Calculated properties

In experiments on Cu2SnTe3 (phase not stated), the formation enthalpy is -118.7 kJ/mol (298 K, EMF). Calculations on Cu2SnTe3 (Imm2) with HSE06 hybrid DFT yield a heat of formation of -0.25 eV/atom.

With DFT (PBEsol), we obtain for CHf₄N₆Ti₃ (#160) a heat of formation of -1.75 eV/atom.

Calculations on MgTe₄Zn₃ (#156) with r2SCAN meta-GGA yield a heat of formation of -0.67 eV/atom.

With r2SCAN meta-GGA, we obtain for SbTeU₂ (#123) a heat of formation of -0.85 eV/atom.